XeF2 (I4/mmm) was studied in PET-MAD-S 1.6+D3(BJ) (machine-learned potential), where its unit cell volume equals 122.4 Å³, its number of atoms in the cell equals 6 and its volume per atom equals 20.41 Å³. Within HSE06, triclinic CuAg$_{3}$Hg$_{2}$Si$_{2}$S$_{8}$ (P1, No. 1) is found to have a unit cell volume of 348.1 Å³, a number of formula units Z of 1 and a volume per atom of 21.75 Å³. tetragonal SrMn$_{2}$N$_{4}$ (I422, No. 97) was studied in r²SCAN, where its unit cell volume (Z = 2) equals 203.3 Å³. Within LDA, tetragonal ordered CdS$_{0.6}$Te$_{0.4}$ (I$\bar{4}$m2, No. 119) is found to have a unit cell volume of 555.7 Å³ and a number of atoms in the cell of 20.